Task: estimate the r2SCAN result for MgC2 (space group P4_2/mnm).
Answer: shear modulus 29.2 GPa, Young's modulus 78.4 GPa, Poisson ratio 0.34, density 2.10 g/cm³, hydrostatic bulk modulus 79.5 GPa and universal anisotropy index 5.6
When MgC2 (P42/mnm) is measured, the density is 2.07 g/cm³ (tetragonal).

Q: What does r²SCAN+rVV10 give for NaAgPuCl6 (space group P-31c)?
A: The energy of formation is -1.8 eV per atom.

Q: What does HISS give for the (110) surface of Nb3Cr (space group Fm-3m) (9.0 Å film) (remark: doubtful: it includes the strain energy of another functional's geometry)?
A: The surface energy is 2.5 J/m².

Task: estimate the r²SCAN+U result for Mg8Mo16O31N (space group Cm) (remark: the magnetic order is undecided).
Answer: largest atomic moment 1.75 μB and magnetisation 0.02 T

Task: estimate the r2SCAN result for Zr5N6 (space group C2/m).
Answer: absorption of a small sphere in water (400 to 700 nm) 12 μm²/μm³ and absorption of a small sphere in water (700 to 1350 nm) 24 μm²/μm³

Q: What does r²SCAN with HSE06 band edges give for the point defect Zn_Si in α-Si3N4 (site 6c at 0.09 0.83 0.29, in the growth that favours it most) (remark: further charges may be stable)?
A: The formation energy with Fermi level in mid gap is 1.96 eV.

Q: What does r2SCAN give for Mg2SeS (space group I-42d) (at 600 K)?
A: The lattice thermal conductivity (a) is 6.4 W/(m K), the lattice thermal conductivity (b) is 6.4 W/(m K) and the lattice thermal conductivity (c) is 6.4 W/(m K).

Q: What does r2SCAN give for the (310) surface of UFe4P12 (space group Im-3) (ending in 2 P over U (out of UFe2), P, 2 P and 2 Fe, from the bulk band edges)?
A: The surface electron affinity is 4.2 eV.

Q: What does r²SCAN with spin–orbit coupling give for Au4SiP8 (space group I4_1/a)?
A: The valence spin splitting is 0.00 meV, the valence spin splitting coefficient α is 0.00 eV Å, the conduction spin splitting is 0.00 meV and the conduction spin splitting coefficient α is 0.00 eV Å.

Q: What does r2SCAN give for LaCu2F8 (space group C2)?
A: The volume is 13 Å³ per atom.

Q: What does r²SCAN+rVV10 give for K2SrSnSe4 (space group I-42m)?
A: The calculated least direct gap is 2.39 eV and the calculated band gap with spin-orbit coupling is 2.21 eV.

Q: What does r²SCAN+rVV10 give for MnAl2Te4 (space group I-4) (at 300 K)?
A: The frequency below which heat is carried in 100 nm grains (50%) is 40 cm-1 and the frequency below which heat is carried in 100 nm grains (90%) is 81 cm-1.